With HSE06, we obtain for BaTi6O11 [Cmc21] a largest magnitude of the magnetisation integrated over one Ti-centred atomic sphere of 0.67 μ_B.
With HSE06, we obtain for TcH6F12 [R-3] a largest magnitude of the magnetisation integrated over one Tc-centred atomic sphere of 0.53 μ_B.
Calculations on Cs2NiPuO6 [C2/m] with HSE06 yield a largest magnitude of the magnetisation integrated over one Pu-centred atomic sphere of 1.40 μ_B, a largest magnitude of the magnetisation integrated over one Ni-centred atomic sphere of 0.96 μ_B and a largest magnitude of the magnetisation integrated over one O-centred atomic sphere of 0.15 μ_B.
Calculations on FeTiTaO6 [P42nm] with HSE06 yield a largest magnitude of the magnetisation integrated over one Fe-centred atomic sphere of 4.07 μ_B.
With HSE06, we obtain for CsPb2CeCl8 [P2/m] a largest magnitude of the magnetisation integrated over one Ce-centred atomic sphere of 0.98 μ_B.
With HSE06, we obtain for Sr3FeSn2O9 [P-3m1] a largest magnitude of the magnetisation integrated over one Fe-centred atomic sphere of 3.61 μ_B.
Calculations on PbCeOS2 [P4/nmm] with HSE06 yield a largest magnitude of the magnetisation integrated over one Ce-centred atomic sphere of 0.58 μ_B.
Calculations on LaMn3Sc4O12 [Im-3] with HSE06 yield a largest magnitude of the magnetisation integrated over one Mn-centred atomic sphere of 3.34 μ_B.
With HSE06, we obtain for Ca2Co2GeC [Immm] a largest magnitude of the magnetisation integrated over one Co-centred atomic sphere of 1.32 μ_B.
Calculations on CsAg2SnCl8 [P-1] with HSE06 yield a largest magnitude of the magnetisation integrated over one Ag-centred atomic sphere of 0.18 μ_B and a largest magnitude of the magnetisation integrated over one Cl-centred atomic sphere of 0.16 μ_B.
Calculations on calcium manganate [P6_322] with HSE06 yield a largest magnitude of the magnetisation integrated over one Mn-centred atomic sphere of 2.59 μ_B. Experimentally, CaMnO3 (perovskite, Pnma) has an ordered moment of 2.7 μB (for Mn, 97% of Mn as Mn4+).
Calculations on Sr2PtScO6 [Fm-3m] with HSE06 yield a largest magnitude of the magnetisation integrated over one Pt-centred atomic sphere of 0.34 μ_B.